Compound; Symmetry; Method; K0 [GPa]
Zr2WB2; P4/mbm; r²SCAN; 209
L21 Co2CrAl; -; r²SCAN; 216